Calculated properties

r²SCAN+rVV10 shifted to the HSE06 gap run on rhombohedral GdInPo2 in R-3m finished: computed absorption onset energy minus bandgap = 0.86 eV, direct absorption onset at α = 10 μm⁻¹ = 1.89 eV, direct absorption coefficient at 589 nm = 17 per μm, ideal PCE at 0.5 μm absorber thickness (direct transitions only) = 0.3 %
HSE06+BSE run on LaSBr in Pmmn, on the lattice of DySBr finished: refractive index at λ = 589 nm from the Bethe–Salpeter equation = 2.447
r²SCAN run on trigonal PbPa2O6 in P-3m1 finished: average Pb vibrational frequency ωav = 69 1/cm, average Pa vibrational frequency ωav = 144 1/cm, average O vibrational frequency ωav = 368 1/cm
HSE run on monoclinic C5RuSe5 in C2/c finished: conduction-band effective mass = 2.70 m₀